First-principles data

compound  symmetry  theory  result
ZrCrP  #62  r2SCAN meta-GGA  magnitude of the Cr quadrupole coupling constant 5.05 MHz; frequency of the uppermost Cr NQR line 2.88 MHz; electric field gradient Vzz at P 1.72 ×10²¹ V/m²; asymmetry parameter η of the P EFG tensor 0.45
SrCaCuGe2Si  #69  r2SCAN meta-GGA  magnitude of the Ca quadrupole coupling constant 0.222 MHz; frequency of the uppermost Ca NQR line 0.047 MHz; electric field gradient Vzz at Cu 4.55 ×10²¹ V/m²; asymmetry parameter η of the Cu EFG tensor 0.20; magnitude of the Cu quadrupole coupling constant 24.2 MHz; frequency of the uppermost Cu NQR line 12.2 MHz
Ba2PdAu  #123  r2SCAN meta-GGA  magnitude of the Pd quadrupole coupling constant 8.81 MHz; frequency of the uppermost Pd NQR line 2.64 MHz
CaNiAl  #62  r2SCAN meta-GGA  magnitude of the Ni quadrupole coupling constant 6.51 MHz; frequency of the uppermost Ni NQR line 3.26 MHz; electric field gradient Vzz at Al -1.31 ×10²¹ V/m²; asymmetry parameter η of the Al EFG tensor 0.25; magnitude of the Al quadrupole coupling constant 4.64 MHz; frequency of the uppermost Al NQR line 1.38 MHz